Compound; Space group; Method; Remark; Result
RbTlHg2Cl6; P4/mmm, tetragonal; HSEsol; -; "high-frequency dielectric constant ε_∞ 3.82; lowest zone-centre optical mode frequency -18 1/cm; highest Γ-point phonon frequency including LO–TO splitting 327 1/cm"
AlTiTaO6; P4_2nm, tetragonal; DFT (r2SCAN); has imaginary modes; "high-frequency dielectric constant ε_∞ 5.21; index of refraction (n) 2.28; optical birefringence 0.154; R (below E_g) 0.153; electronic polarizability α_e 12.9 Å³ per formula unit; max. polar LO freq. 839 1/cm"
BiSiTe3; P-31m, trigonal; r²SCAN and r²SCAN+rVV10; -; "high-frequency dielectric constant ε_∞ 13.3; ε_ion 12.6; index of refraction (n) 3.64; optical birefringence 0.864; R (below E_g) 0.324; electronic polarizability α_e 32.3 Å³ per formula unit"
Rb2Te2; Pbam, orthorhombic; r²SCAN and r²SCAN+rVV10; -; "high-frequency dielectric constant ε_∞ 5.56; ε_ion 3.66; index of refraction (n) 2.36; optical birefringence 0.724; R (below E_g) 0.164; electronic polarizability α_e 22.2 Å³ per formula unit"